Simulation summary

tetragonal CaScBi (space group #129) by r2SCAN+rVV10 → elastic constant C11 80.9 GPa, elastic constant C12 34.7 GPa, elastic constant C13 24.1 GPa, elastic constant C33 97.4 GPa, elastic constant C44 28.2 GPa, elastic constant C66 43.8 GPa
triclinic La3Mo4O16F (space group #2) by DFT-r2SCAN → elastic constant C44 22.2 GPa, elastic constant C55 31.5 GPa, elastic constant C66 14.3 GPa, elastic constant C14 2.0 GPa, elastic constant C15 0.1 GPa, elastic constant C16 2.9 GPa
YScIn (space group P63/mmc) by DFT-r2SCAN → elastic constant C11 120 GPa, elastic constant C12 54.1 GPa, elastic constant C13 31.5 GPa, elastic constant C33 97.7 GPa, elastic constant C44 46.7 GPa
tetragonal Ba2Zn4InAl3 (space group #115) by DFT-r2SCAN → elastic constant C11 99.5 GPa, elastic constant C12 14.3 GPa, elastic constant C13 37.5 GPa, elastic constant C33 83.8 GPa, elastic constant C44 37.2 GPa, elastic constant C66 27.6 GPa
tetragonal ZrTi2Pt9 (space group #123) by DFT-r2SCAN → elastic constant C11 371 GPa, elastic constant C12 193 GPa, elastic constant C13 193 GPa, elastic constant C33 371 GPa, elastic constant C44 139 GPa, elastic constant C66 140 GPa
hexagonal Mg2RhAl3 (space group #194) by DFT-r2SCAN → elastic constant C11 162 GPa, elastic constant C12 62.8 GPa, elastic constant C13 63.3 GPa, elastic constant C33 193 GPa, elastic constant C44 57.4 GPa
monoclinic TiTeSe4 (space group #10) by r2SCAN+rVV10 → elastic constant C46 -6.3 GPa
Sr2SnO(PO4)2 (space group C2/c) by DFT-r2SCAN → elastic constant C46 3.3 GPa
rhombohedral Ag6InBr12 (space group #148) by r2SCAN+rVV10 → elastic constant C11 55.0 GPa, elastic constant C12 34.5 GPa, elastic constant C13 19.4 GPa, elastic constant C33 29.4 GPa, elastic constant C44 7.2 GPa, elastic constant C14 -2.1 GPa
La3FeAg (space group C2/m) by DFT-r2SCAN → elastic constant C46 -2.2 GPa
monoclinic silicon diselenide (SiSe2) (space group #14) by r2SCAN+rVV10 → elastic constant C11 22.4 GPa, elastic constant C12 11.4 GPa, elastic constant C13 4.4 GPa, elastic constant C22 24.0 GPa, elastic constant C23 14.7 GPa, elastic constant C33 62.6 GPa
tetragonal Y8InS4 (space group #87) by r2SCAN+rVV10 → elastic constant C11 119 GPa, elastic constant C12 42.8 GPa, elastic constant C13 46.4 GPa, elastic constant C33 131 GPa, elastic constant C44 49.6 GPa, elastic constant C66 31.9 GPa
monoclinic TiTe5 (space group #8) by r2SCAN+rVV10 → elastic constant C46 1.2 GPa
triclinic PdAu3Zn (space group #2) by DFT-r2SCAN → elastic constant C45 12.4 GPa, elastic constant C46 -2.4 GPa, elastic constant C56 -0.6 GPa
Ca4AsPO (space group I4mm) by DFT-r2SCAN → elastic constant C11 143 GPa, elastic constant C12 22.7 GPa, elastic constant C13 31.4 GPa, elastic constant C33 114 GPa, elastic constant C44 42.7 GPa, elastic constant C66 43.0 GPa
tetragonal V4Cr3Ga (space group #123) by DFT-r2SCAN → elastic constant C11 195 GPa, elastic constant C12 57.7 GPa, elastic constant C13 44.0 GPa, elastic constant C33 201 GPa, elastic constant C44 66.1 GPa, elastic constant C66 79.1 GPa
orthorhombic Er3FeGe3 (space group #63) by DFT-r2SCAN → elastic constant C11 169 GPa, elastic constant C12 45.4 GPa, elastic constant C13 62.8 GPa, elastic constant C22 198 GPa, elastic constant C23 36.3 GPa, elastic constant C33 167 GPa
orthorhombic RhTe5 (space group #65) by r2SCAN+rVV10 (remark: elastically unstable) → elastic constant C44 -5.9 GPa, elastic constant C55 13.7 GPa, elastic constant C66 23.9 GPa
Ti2Pd9Bi (space group P4/mmm) by DFT-r2SCAN → elastic constant C11 241 GPa, elastic constant C12 146 GPa, elastic constant C13 131 GPa, elastic constant C33 231 GPa, elastic constant C44 62.0 GPa, elastic constant C66 94.0 GPa
K3TiF6 (space group P-1) by r2SCAN+U → elastic constant C44 17.1 GPa, elastic constant C55 16.7 GPa, elastic constant C66 12.6 GPa, elastic constant C14 3.9 GPa, elastic constant C15 2.1 GPa, elastic constant C16 -5.1 GPa
hexagonal Ca3RhIn3Sn2 (space group #189) by DFT-r2SCAN → elastic constant C11 93.2 GPa, elastic constant C12 40.1 GPa, elastic constant C13 40.3 GPa, elastic constant C33 86.1 GPa, elastic constant C44 43.1 GPa
orthorhombic CaAuSi (space group #44) by DFT-r2SCAN → elastic constant C44 49.4 GPa, elastic constant C55 64.7 GPa, elastic constant C66 43.3 GPa
hexagonal BaCaPd4Sn2 (space group #187) by DFT-r2SCAN → elastic constant C11 134 GPa, elastic constant C12 61.4 GPa, elastic constant C13 23.0 GPa, elastic constant C33 59.6 GPa, elastic constant C44 16.4 GPa
Mg7Al3 (space group C2/m) by DFT-r2SCAN → elastic constant C46 0.0 GPa
brownmillerite Sr2In2O5 (space group #46) by DFT-r2SCAN → elastic constant C11 161 GPa, elastic constant C12 91.2 GPa, elastic constant C13 75.9 GPa, elastic constant C22 185 GPa, elastic constant C23 71.7 GPa, elastic constant C33 174 GPa
monoclinic Eu3Al2Ge4 (space group #12) by DFT-r2SCAN → elastic constant C44 35.2 GPa, elastic constant C55 32.7 GPa, elastic constant C66 57.7 GPa, elastic constant C15 0.9 GPa, elastic constant C25 -3.8 GPa, elastic constant C35 -6.2 GPa
K2Cr3As3 (space group Amm2) by DFT-r2SCAN → elastic constant C44 20.0 GPa, elastic constant C55 12.8 GPa, elastic constant C66 14.5 GPa
monoclinic BiCdO2Cl (space group #11) by r2SCAN+rVV10 → elastic constant C46 -17.2 GPa
L12 CrPd3 by DFT-r2SCAN → elastic constant C11 211 GPa, elastic constant C12 149 GPa, elastic constant C44 85.9 GPa
monoclinic MgMnGa4Se8 (space group #5) by r2SCAN+rVV10 → elastic constant C11 69.6 GPa, elastic constant C12 35.4 GPa, elastic constant C13 15.4 GPa, elastic constant C22 60.4 GPa, elastic constant C23 35.4 GPa, elastic constant C33 69.6 GPa
zirconium carbosulfide MAX phase by DFT-r2SCAN → elastic constant C11 308 GPa, elastic constant C12 95.4 GPa, elastic constant C13 105 GPa, elastic constant C33 331 GPa, elastic constant C44 139 GPa
monoclinic C16H12 (space group #14) by r2SCAN+rVV10 → elastic constant C44 9.4 GPa, elastic constant C55 5.1 GPa, elastic constant C66 6.0 GPa, elastic constant C15 8.5 GPa, elastic constant C25 -1.9 GPa, elastic constant C35 -0.2 GPa